Simulation summary

crystal & symmetry & functional & remark & total magnetic moment [μB/formula unit] \\
\hline
Ca4ZrTi3Si4O20 & P-1 & r2SCAN meta-GGA & - & 0.00 \\
Co2O(AsO4) & C2/c & r2SCAN+U & - & 0.00 \\
rhombohedral Fe$_2$BiLaO$_6$ & R32, rhombohedral & WC & another spin order may be lower & 7.80 \\
tetragonal Ga$_2$CuIr$_4$Cr & P4/mmm, tetragonal & r2SCAN meta-GGA & - & 0.00 \\
KScPuCl6 & P-31c & r2SCAN+U & - & 6.00 \\
rhombohedral AgNi & R-3m, rhombohedral & AM05 & doubtful & 0.50 \\
LiSClO3 & P1 & r2SCAN meta-GGA & - & 0.00 \\
Sr3VSb3 & Cmce & r2SCAN meta-GGA & the magnetic order is undecided & 1.00 \\
cubic gadolinium aluminate (GdAlO$_3$) & Ia-3, cubic & r2SCAN meta-GGA & the magnetic order is undecided & 3.5 \\
CrRh3 & Pm-3m & DFT-LDA & other calculations of this phase find no net moment & 1.02 \\
tetragonal MnScGe & P4/nmm, tetragonal & r2SCAN meta-GGA & - & 0.00 \\
monoclinic Ni$_3$AgRu$_2$ & Pm, monoclinic & DFT (PBEsol) & another spin order may be lower & 1.76 \\
Rh2NbSn & I4/mmm & r2SCAN meta-GGA & the magnetic order is undecided & 0.6 \\
fcc iron monohydride & - & r2SCAN meta-GGA & - & 2.55 \\
trigonal V$_2$Nb$_2$Ba$_5$O$_{15}$ & P-3m1, trigonal & r2SCAN meta-GGA & - & 0.00 \\
tetragonal MnInGe & P4/nmm, tetragonal & WC & another spin order may be lower & 2.35 \\
orthorhombic LaFeO3 & Pnma & r2SCAN+rVV10 & in its own antiferromagnetic order & 0.00 \\
trigonal V$_2$Al$_2$BaO$_8$ & P-3, trigonal & PBEsol+U & another spin order may be lower & 2.00 \\
monoclinic Ba$_6$Ge$_2$O & P2$_1$/c, monoclinic & r2SCAN meta-GGA & - & 0.00 \\
cubic AgCo$_4$Sc$_3$ & Im-3m, cubic & r2SCAN meta-GGA & - & 0.00 \\
tetragonal FeNaI$_4$ & I-4, tetragonal & PBEsol+SOC & - & 0.00 \\
cubic AlRu$_4$Sc$_3$ & Im-3m, cubic & r2SCAN meta-GGA & - & 0.00 \\
monoclinic VNbTiHfO$_8$ & Cm, monoclinic & DFT (PBE) & another spin order may be lower & 2.00 \\
rhombohedral Bi$_2$TlTe$_4$ & R-3m, rhombohedral & r2SCAN+rVV10 & - & 0.00 \\
rhombohedral HfGeBr$_3$Cl$_3$ & R3, rhombohedral & r2SCAN meta-GGA & - & 0.00 \\
tetragonal trimanganese tetraoxide (Mn$_3$O$_4$) & I4$_1$/amd, tetragonal & HSE06 hybrid DFT & - & 0.00 \\
MnBeTe2 & Cm & r2SCAN meta-GGA & not the ground state & 5.0 \\
triclinic Mo$_2$TaLa$_2$TlO$_{12}$ & P-1, triclinic & r2SCAN meta-GGA & - & 0.00 \\
α-sodium ferrite & - & r2SCANh & - & 5.0 \\
Te17Se12 & P1 & r2SCAN+rVV10 & - & 0.00 \\
LaMo6S8 & R-3 & r2SCAN meta-GGA & - & 0.00 \\
orthorhombic CuK$_2$Sb & Cmcm, orthorhombic & r2SCAN+rVV10 & - & 0.00 \\